First-principles data

KNp3O9 (space group P1) was studied in r²SCAN+U, where its electrons per atom (filled shells, K 3p) equals 6.0, its band centre from the valence band top (filled shells, K 3p) equals -13.12 eV, its electrons per atom (filled shells, Np 6d) equals 1.6, its band centre from the valence band top (filled shells, Np 6d) equals -3.91 eV, its electrons per atom (filled shells, Np 5f) equals 3.6 and its band centre from the valence band top (filled shells, Np 5f) equals -2.06 eV. Rh3AgZn4 (space group P4/mmm) was studied in r²SCAN, where its interband ε2 (3 eV) equals 8.9 and its interband ε2 (5 eV) equals 8.7. H_i in andalusite (Al2SiO5) was studied in HSE, where its transition level above valence band (+1/-1) equals 4.52 eV and its transition level below conduction band (+1/-1) equals 2.30 eV. Within HSE, VTaC2 (space group R-3m) (using the HfTaC2 cell parameters) is found to have a theoretical band gap of 0.00 eV. Within HSE, ordered CaC2N2Se0.5S1.5 (space group P1) is found to have a highest zone-centre vibration of the computed cell of 2131 cm⁻¹. Within r²SCAN, Li2SrCrN3 (space group Pbca) is found to have a theoretical band gap of 1.20 eV. Within r²SCAN, TbNi2B2 (space group C2/c) is found to have a resistivity times mean free path along worst axis of 24.6 ×10⁻¹⁶ Ω m². KYTeS (space group R3m) was studied in r²SCAN + SOC, where its valence spin splitting equals 0.00 meV, its conduction spin splitting equals 0.00 meV and its conduction spin splitting coefficient α equals 0.08 eV Å. MnV2Se4S2 (space group R3m) (at 300 K) was studied in r²SCAN+rVV10, where its frequency below which heat is carried (50%) equals 70 cm-1 and its frequency below which heat is carried (90%) equals 138 cm-1. BAsO3 (0001) (space group R3c) was studied in r²SCAN (remark: may be polar), where its surface energy equals 0.32 J/m2. Within GGA-PBEsol, LiAlTe2O8 (space group C2/m) (using the LiAlSe2O8 cell parameters) (remark: without LO-TO splitting) is found to have a highest zone-center phonon frequency of 856 cm-1. Sc2PdPtGa4 (space group Amm2) was studied in r²SCAN, where its permittivity at 633 nm (ε1) equals 0.67 and its permittivity at 633 nm (ε2) equals 20. FrBa2Cr2F11 (space group I4/mmm) was studied in r²SCAN+U, where its electron density of states mass equals 4.4 m_e, its effective density of conduction states at 300 K equals 2.3e+20 per cm³, its distance to the next conduction band of its spin equals 0.22 eV, its hole density of states mass equals 33 m_e, its effective density of valence states at 300 K equals 4.7e+21 per cm³ and its distance to the next valence band of its spin equals 0.00 eV. WPtS3Te (space group P3m1) was studied in LAK, where its density of states within about 0.2 eV of the Fermi level equals 0.373 states/eV per atom. Within r²SCAN, rock salt scandium bismuthide (space group Fm-3m) is found to have a density of states within about 0.4 eV of the Fermi level of 0.177 states/eV per atom. H_i[0] in ordered NaNbSe1.5S0.5 (space group P3m1) (supercell size: 32 atoms, reference: pure elements) was studied in MACE-MPA-0 (machine-learned potential), where its formation energy equals -0.28 eV. Y2PoS2 (space group P-3m1) was studied in r²SCAN+rVV10 shifted to the HSE06 gap, where its refractive index at 589 nm (across c) equals 3.00 and its refractive index at 589 nm (along c) equals 2.96. Within r²SCAN, Sc2MgPd4Ga (space group R-3m) is found to have a theoretical band gap of 0.00 eV. Ti8Nb2Rh (space group C2/m) was studied in r²SCAN, where its elastic constant (C44) equals 40.1 GPa, its elastic constant (C55) equals 48.1 GPa, its elastic constant (C66) equals 39.8 GPa, its elastic constant (C15) equals 3.1 GPa, its elastic constant (C25) equals 11.3 GPa and its elastic constant (C35) equals -17.4 GPa. Ga12OS11 (space group P321) was studied in HSE06+D3, where its formation energy equals -0.81 eV/atom. Within r²SCAN, ScWCr (space group Imma) is found to have a net magnetic moment of 0.00 μB/atom. Ti2V2In (space group I4/mmm) was studied in r²SCAN, where its resistivity times mean free path along worst axis equals 410 ×10⁻¹⁶ Ω m². the largely disordered Ba3Mo–amorphous Al2O3 interface, with 7 O/nm² at the interface was studied in r²SCAN (remark: a learned potential made the glass), where its work function of the parted electrode equals 2.493 eV. Y2CuSe (space group Cmcm) was studied in r²SCAN, where its electrons per atom (filled shells, Y 4d) equals 2.1, its band centre from the Fermi level (filled shells, Y 4d) equals -2.45 eV, its electrons per atom (filled shells, Cu 3d) equals 9.7, its band centre from the Fermi level (filled shells, Cu 3d) equals -3.16 eV, its electrons per atom (filled shells, Se 4p) equals 4.6 and its band centre from the Fermi level (filled shells, Se 4p) equals -4.87 eV. Fe6OF11 (space group Cm) was studied in r²SCAN+U, where its shear modulus equals 36.7 GPa, its Young's modulus equals 99.3 GPa, its Poisson ratio equals 0.35, its density equals 4.30 g/cm³, its hydrostatic bulk modulus equals 113 GPa and its universal anisotropy index equals 1.7. Within PET-OMat-S (machine-learned potential), Ta4W (space group I4/m) is found to have a lowest optical phonon at the zone centre (negative if imaginary) of 106.1 cm⁻¹. Within r²SCAN, La5RhZn4 (space group P4/mmm) is found to have a plasma frequency of 3.37 eV, a rms Fermi velocity of 3.65 ×10⁵ m/s, a resistivity times mean free path of 17.5 ×10⁻¹⁶ Ω m², a lowest plasma frequency of 2.55 eV, a highest plasma frequency of 3.71 eV and a resistivity times mean free path along best axis of 14.5 ×10⁻¹⁶ Ω m². Within r²SCAN + SOC, HgAlTeI (space group P3m1) is found to have a valence spin splitting of 0.00 meV, a conduction spin splitting of 48 meV and a conduction spin splitting coefficient α of 0.48 eV Å. Within r²SCAN, TiRhGe (space group Ima2) is found to have a nearest neighbours (Rh–Ge) of 2.48 Å and a nearest neighbours (Ti–Ge) of 2.61 Å. Within r²SCAN, RhSnTe (space group P2_1/c) (evaluated at temperature T = 300 K) is found to have a cubic forces at classical thermal displacements percent of harmonic of 16, a four phonon percent of heat carrying phonons scattering of 4 and a tunnelling percent of conductivity of 1. Ta8Al (space group I4/mmm) (+0.5% biaxial strain in the (001) plane) was studied in EAM (force field), where its energy relative to the unstrained cell equals 0.556 meV/atom and its mean in-plane stress, positive in tension equals 0.984 GPa. AuAlSTe (space group I2_12_12_1) was studied in r²SCAN0, where its theoretical smallest direct gap equals 2.007 eV.